Formula	Space group	System	Theory	Remark	Result	measured
Ta2ReOs3Al2 intermetallic	Pn-3m, cubic	-	r2SCAN	-	volumetric mass density 16.31 g/cc; energy above the convex hull of competing phases 49 meV per atom; cohesive energy 7.43 eV atom⁻¹; Fermi-level density of states 0.49 per eV per atom	-
cadmium mercury telluride (CdHg2Te3)	Cmc21, orthorhombic	-	r2SCAN	-	volumetric mass density 6.999 g/cc; mean NN distance 2.840 angstrom; a-axis length 13.91 angstrom; lattice parameter b 8.031 angstrom; c-axis lattice parameter 7.617 angstrom; average distance between Cd and its 4 nearest neighbours 2.840 angstrom	-
amorphous Al59Ti32Hf9 oxide	-	-	r2SCAN+rVV10	a learned potential made the glass	gravimetric density 4.053 g/cc; elastic modulus 143.145 GPa; average cation CN 5.089; mean bond length 1.890 angstrom; E_form -3.284 eV atom⁻¹	-
Cd3Mg3S2Se4	P3m1, trigonal	-	r2SCAN	-	volumetric mass density 4.145 g/cc; mean NN distance 2.557 angstrom; a-axis length 4.216 angstrom; c-axis lattice parameter 20.57 angstrom; ⟨d_NN⟩ (Mg site, 4-fold coordination) 2.560 angstrom	-
Y2CoSe2F4	Cm, monoclinic	-	r2SCAN+rVV10	-	volumetric mass density 5.53 g/cc; cohesive energy 5.63 eV atom⁻¹; Fermi-level density of states 0.091 per eV per atom	-
chalcopyrite CuBSe2	-	-	r2SCAN	-	volumetric mass density 5.71 g/cc; energy above the convex hull of competing phases 42 meV per atom; cohesive energy 3.97 eV atom⁻¹	-
amorphous Al46Nb24Hf22Ta8 oxide	-	-	r2SCAN+rVV10	a learned potential made the glass	gravimetric density 5.656 g/cc; elastic modulus 127.613 GPa; average cation CN 5.495; mean bond length 1.957 angstrom; E_form -3.205 eV atom⁻¹	-
amorphous Al51Ti29La20 oxide	-	-	r2SCAN+rVV10	a learned potential made the glass	gravimetric density 4.230 g/cc; elastic modulus 117.680 GPa; average cation CN 5.496; mean bond length 2.059 angstrom; E_form -3.390 eV atom⁻¹	-
ScNbOSe2	R-3m, rhombohedral	-	r2SCAN+rVV10	-	volumetric mass density 5.95 g/cc; cohesive energy 5.94 eV atom⁻¹; Fermi-level density of states 0.109 per eV per atom	-
CaSbO3	C2/m, monoclinic	-	PBEsol	-	volumetric mass density 5.165 g/cc; mean NN distance 2.096 angstrom; a-axis length 9.847 angstrom; lattice parameter b 5.781 angstrom; c-axis lattice parameter 5.724 angstrom; β (conventional cell) 124.1 degrees	-
palladium selenide (Pd7Se4)	P21212, orthorhombic	-	r2SCAN	-	volumetric mass density 9.12 g/cc; energy above the convex hull of competing phases -6 meV per atom; cohesive energy 3.83 eV atom⁻¹; Fermi-level density of states 0.44 per eV per atom	density = 9.39 g/cm³ (annealed at 405 C)
lanthanum beryllium boride (La2BeB7)	P4bm, tetragonal	-	r2SCAN	-	volumetric mass density 5.12 g/cc; energy above the convex hull of competing phases 69 meV per atom; cohesive energy 5.99 eV atom⁻¹; Fermi-level density of states 0.17 per eV per atom	-
zirconium manganese silicide (Zr3Mn4Si4)	Immm, orthorhombic	-	r2SCAN	-	volumetric mass density 5.87 g/cc; energy above the convex hull of competing phases 33 meV per atom; cohesive energy 5.09 eV atom⁻¹; Fermi-level density of states 0.40 per eV per atom	-
Ta2Cr2C3	R-3m	no spin	r2SCAN	-	volumetric mass density 11.11 g/cc; cohesive energy 6.82 eV atom⁻¹; Fermi-level density of states 0.481 per eV per atom	-
HfTa4C3	R-3m	-	r2SCAN	-	volumetric mass density 14.46 g/cc; energy above the convex hull of competing phases 5 meV per atom; cohesive energy 8.42 eV atom⁻¹; Fermi-level density of states 0.21 per eV per atom	-
ordered Hf0.5Zr0.5W2MoC3	Pm, monoclinic	-	r2SCAN	-	volumetric mass density 12.77 g/cc; mean NN distance 2.162 angstrom; a-axis length 5.318 angstrom; lattice parameter b 3.069 angstrom; c-axis lattice parameter 10.27 angstrom; β (conventional cell) 99.97 degrees	-
amorphous Hf75Si9Zr9Ta7 oxide	-	-	r2SCAN+rVV10	a learned potential made the glass	specific mass 8.46 g/cc	-
Ti3Au5 intermetallic	P4/mmm, tetragonal	-	r2SCAN	-	volumetric mass density 13.8 g/cc	-
tin silver antimonide (SnAgSb)	P4/nmm, tetragonal	-	r2SCAN	-	volumetric mass density 7.610 g/cc; mean NN distance 3.041 angstrom; a-axis length 4.351 angstrom; c-axis lattice parameter 8.030 angstrom; ⟨d_NN⟩ (Sn site, 9-fold coordination) 3.277 angstrom	-
Ag2BeGeSe4	I-4, tetragonal	-	r2SCAN+rVV10	-	volumetric mass density 5.62 g/cc; energy above the convex hull of competing phases 12 meV per atom; cohesive energy 3.53 eV atom⁻¹	-
barium gold oxide (BaAuO4)	P-1, triclinic	-	HSE06	-	volumetric mass density 6.787 g/cc; mean NN distance 1.846 angstrom; a-axis length 4.881 angstrom; lattice parameter b 6.046 angstrom; c-axis lattice parameter 6.737 angstrom; ⟨d_NN⟩ (Au site, 4-fold coordination) 2.001 angstrom	-
ordered HgAs1.5P0.5	Pc, monoclinic	-	r2SCAN	-	volumetric mass density 6.91 g/cc; cohesive energy 2.12 eV atom⁻¹	-
Ba2Au5Al intermetallic	I4mm, tetragonal	-	r2SCAN	-	volumetric mass density 9.93 g/cc	-
CaLaO2(O2)	Cm, monoclinic	-	r2SCAN+rVV10	-	volumetric mass density 4.45 g/cc; energy above the convex hull of competing phases 125 meV per atom; cohesive energy 5.56 eV atom⁻¹	-
Na3Ir3Se5S	Cm, monoclinic	-	HSE06	-	volumetric mass density 7.415 g/cc; mean NN distance 2.582 angstrom; a-axis length 6.522 angstrom; lattice parameter b 11.30 angstrom; c-axis lattice parameter 6.875 angstrom; β (conventional cell) 108.5 degrees	-
amorphous In59Sn31Zn10 oxide	-	-	r2SCAN+rVV10	a learned potential made the glass	specific mass 6.65 g/cc	-
Rb2K2PdTe2Cl2	Cmmm	-	r2SCAN+rVV10	-	volumetric mass density 4.04 g/cc; cohesive energy 3.24 eV atom⁻¹	-